Computed values

When rhombohedral Tl3SbSe3 (R3m) is calculated with PET-OMAD-S (machine-learned potential), the elastic constant C44 is 8.55 GPa, the Poisson's ratio (Hill average) is 0.333, the longitudinal speed of sound in a polycrystal is 2.090 km/s, the transverse speed of sound in a polycrystal is 1.046 km/s and the elastic Debye temperature is 114.0 K.
We ran SevenNet-0 (machine-learned potential) on hexagonal LaScZn4 intermetallic (P6/mmm) and found that its elastic constant C44 is 11.72 GPa, its Poisson's ratio (Hill average) is 0.382, its longitudinal speed of sound in a polycrystal is 3.655 km/s, its transverse speed of sound in a polycrystal is 1.600 km/s and its elastic Debye temperature is 197.6 K.
When tetragonal LiBa2SbO (P4/mmm) is calculated with MACE-MPA-0 (machine-learned potential), the elastic constant C44 is 33.88 GPa, the Poisson's ratio (Hill average) is 0.230, the longitudinal speed of sound in a polycrystal is 3.687 km/s, the transverse speed of sound in a polycrystal is 2.183 km/s and the elastic Debye temperature is 238.0 K.
When rhombohedral Sc2GeS4 (R-3m) is calculated with PET-OMat-S+D3(BJ) (machine-learned potential), the elastic constant C44 is 5.06 GPa and the Poisson's ratio (Hill average) is 0.329.
When tetragonal Zr2GeAs3 (P-4m2) is calculated with PET-MAD-S 1.6 (machine-learned potential), the elastic constant C44 is 37.04 GPa, the Poisson's ratio (Hill average) is 0.270, the longitudinal speed of sound in a polycrystal is 4.899 km/s, the transverse speed of sound in a polycrystal is 2.749 km/s and the elastic Debye temperature is 340.3 K.
We ran DFT (PBEsol) on AgCd2InSe4 (I-42m) and found that its elastic constant C44 is 21.40 GPa, its Poisson's ratio (Hill average) is 0.372, its longitudinal speed of sound in a polycrystal is 3.567 km/s, its transverse speed of sound in a polycrystal is 1.612 km/s and its elastic Debye temperature is 178.9 K.
When tetragonal FeRu6Sb (iron ruthenium antimonide) (P4/mmm) is calculated with PET-OMat-S (machine-learned potential), the elastic constant C44 is 108.7 GPa, the Poisson's ratio (Hill average) is 0.295, the longitudinal speed of sound in a polycrystal is 5.456 km/s, the transverse speed of sound in a polycrystal is 2.944 km/s and the elastic Debye temperature is 403.8 K.
When trigonal BiGaSO6 (P312) is calculated with PET-OMAD-S+D3(BJ) (machine-learned potential), the elastic constant C44 is 81.60 GPa, the Poisson's ratio (Hill average) is 0.309, the longitudinal speed of sound in a polycrystal is 6.234 km/s, the transverse speed of sound in a polycrystal is 3.278 km/s and the elastic Debye temperature is 489.6 K.
When rhombohedral Sc3In2Al2N7 (scandium indium aluminum nitride) (R3m) is calculated with PET-OMAD-S (machine-learned potential), the elastic constant C44 is 115.5 GPa, the Poisson's ratio (Hill average) is 0.234, the longitudinal speed of sound in a polycrystal is 8.072 km/s, the transverse speed of sound in a polycrystal is 4.757 km/s and the elastic Debye temperature is 711.6 K.
We ran SevenNet-0 (machine-learned potential) on rhombohedral GaSnO2 (gallium tin oxide) (R-3m) and found that its elastic constant C44 is 22.29 GPa, its Poisson's ratio (Hill average) is 0.334, its longitudinal speed of sound in a polycrystal is 5.006 km/s, its transverse speed of sound in a polycrystal is 2.502 km/s and its elastic Debye temperature is 347.3 K.
When Au3VSSe3 (R3m) is calculated with PET-OMat-S+D3(BJ) (machine-learned potential), the elastic constant C44 is 13.47 GPa, the Poisson's ratio (Hill average) is 0.345, the longitudinal speed of sound in a polycrystal is 2.569 km/s, the transverse speed of sound in a polycrystal is 1.250 km/s and the elastic Debye temperature is 141.3 K.
We ran PET-OMat-S (machine-learned potential) on tetragonal ScTiRh2 intermetallic (P4/mmm) and found that its elastic constant C44 is 55.43 GPa, its Poisson's ratio (Hill average) is 0.330, its longitudinal speed of sound in a polycrystal is 5.381 km/s, its transverse speed of sound in a polycrystal is 2.709 km/s and its elastic Debye temperature is 358.8 K.
We ran PET-OMAD-S (machine-learned potential) on tetragonal KZnSb (potassium zinc antimonide) (P4/nmm) and found that its elastic constant C44 is 12.31 GPa, its Poisson's ratio (Hill average) is 0.254, its longitudinal speed of sound in a polycrystal is 3.091 km/s, its transverse speed of sound in a polycrystal is 1.776 km/s and its elastic Debye temperature is 193.6 K.
When HfCuNiAl (F-43m) is calculated with DFT (PBEsol), the elastic constant C44 is 72.19 GPa, the Drude plasma energy (mean over directions) is 3.911 eV, the resistivity times mean free path, ρλ (mean over directions) is 14.95 10⁻¹⁶ Ω m², the Poisson's ratio (Hill average) is 0.346, the longitudinal speed of sound in a polycrystal is 4.923 km/s and the transverse speed of sound in a polycrystal is 2.387 km/s.
We ran PET-OMat-S (machine-learned potential) on rhombohedral TiNiSi4 (titanium nickel silicide) (R-3m) and found that its elastic constant C44 is 88.75 GPa, its Poisson's ratio (Hill average) is 0.276, its longitudinal speed of sound in a polycrystal is 7.114 km/s, its transverse speed of sound in a polycrystal is 3.957 km/s and its elastic Debye temperature is 533.9 K.
We ran PET-OMat-S (machine-learned potential) on tetragonal rubidium tellurate (I4/mmm) and found that its elastic constant C44 is 12.98 GPa, its Poisson's ratio (Hill average) is 0.238, its longitudinal speed of sound in a polycrystal is 4.153 km/s, its transverse speed of sound in a polycrystal is 2.434 km/s and its elastic Debye temperature is 312.5 K.
We ran PET-MAD-S 1.6 (machine-learned potential) on tetragonal SrMgSi3 (strontium magnesium silicide) (I-4m2) and found that its elastic constant C44 is 7.38 GPa, its Poisson's ratio (Hill average) is 0.403, its longitudinal speed of sound in a polycrystal is 4.849 km/s, its transverse speed of sound in a polycrystal is 1.953 km/s and its elastic Debye temperature is 239.5 K.
When tetragonal Fe4CoSi (iron cobalt silicide) (P4/mmm) is calculated with MACE-MPA-0 (machine-learned potential), the elastic constant C44 is 141.4 GPa, the Poisson's ratio (Hill average) is 0.288, the longitudinal speed of sound in a polycrystal is 6.795 km/s, the transverse speed of sound in a polycrystal is 3.706 km/s and the elastic Debye temperature is 546.6 K.
When rhombohedral CuSb2PtO6 (R3) is calculated with MACE-MPA-0 (machine-learned potential), the elastic constant C44 is 9.76 GPa, the Poisson's ratio (Hill average) is 0.349, the longitudinal speed of sound in a polycrystal is 2.797 km/s, the transverse speed of sound in a polycrystal is 1.345 km/s and the elastic Debye temperature is 186.0 K.
When WNi3Zn2 (P4/mmm) is calculated with PET-OMat-S (machine-learned potential), the elastic constant C44 is 116.6 GPa, the Poisson's ratio (Hill average) is 0.306, the longitudinal speed of sound in a polycrystal is 5.037 km/s, the transverse speed of sound in a polycrystal is 2.663 km/s and the elastic Debye temperature is 381.9 K.
When tetragonal Mn2Fe4SiGe (P4/mmm) (periodic 1/1 multilayer) is calculated with PET-OMat-S (machine-learned potential), the elastic constant C44 is 109.9 GPa, the Poisson's ratio (Hill average) is 0.317, the longitudinal speed of sound in a polycrystal is 5.808 km/s, the transverse speed of sound in a polycrystal is 3.006 km/s and the elastic Debye temperature is 438.9 K.
When rhombohedral MnFe2Ni2 intermetallic (R-3m) is calculated with PET-OMat-S (machine-learned potential), the elastic constant C44 is 36.93 GPa, the Poisson's ratio (Hill average) is 0.379, the longitudinal speed of sound in a polycrystal is 4.978 km/s, the transverse speed of sound in a polycrystal is 2.199 km/s and the elastic Debye temperature is 328.4 K.
When hexagonal LuCuGa intermetallic (P63/mmc) is calculated with PET-OMAD-S (machine-learned potential), the elastic constant C44 is 40.69 GPa, the Poisson's ratio (Hill average) is 0.275, the longitudinal speed of sound in a polycrystal is 3.831 km/s, the transverse speed of sound in a polycrystal is 2.136 km/s and the elastic Debye temperature is 272.7 K.
When ZrRuTe (F-43m) is calculated with DFT (PBEsol), the elastic constant C44 is 64.80 GPa, the Poisson's ratio (Hill average) is 0.312, the longitudinal speed of sound in a polycrystal is 5.326 km/s, the transverse speed of sound in a polycrystal is 2.782 km/s and the elastic Debye temperature is 339.2 K.